Calculated properties

Task: estimate the PBEsol+D3(BJ) result for Cs4KCuBi2 (No. 166).
Answer: cell volume V (hexagonal axes) 957.3 Å³ and number of atoms in the cell 24

Q: What does r²SCAN+rVV10 give for Bi2Ge3Te6 (No. 166)?
A: The cell volume V (hexagonal axes, 33 atoms) is 995.3 Å³ and the volume per atom is 30.16 Å³.

Q: What does r²SCAN give for NiPd3Au3Al (No. 15)?
A: The cell volume V (32 atoms) is 486.1 Å³.

Q: What does mBEEF give for SrCa2As2 (No. 164)?
A: The cell volume V (5 atoms) is 155.8 Å³.

Q: What does PET-MAD-S 1.6+D3(BJ) (machine-learned potential) give for GaAl2As3 (I-4m2)?
A: The cell volume V is 270.5 Å³, the number of formula units Z is 2 and the volume per atom is 22.55 Å³.

Task: estimate the GAM result for stannite-type Cu2HgGeS4.
Answer: cell volume V 343.0 Å³ and number of atoms in the cell 16

Task: estimate the r²SCAN+D3(BJ) result for AsN2F5 (Immm) (remark: doubtful: two programs disagree under rev-vdW-DF2).
Answer: cell volume V 239.3 Å³ and number of formula units Z 2

Task: estimate the GGA-PBEsol result for YAP (YAlO3).
Answer: cell volume V (Z = 4) 202.6 Å³ and volume per atom 10.13 Å³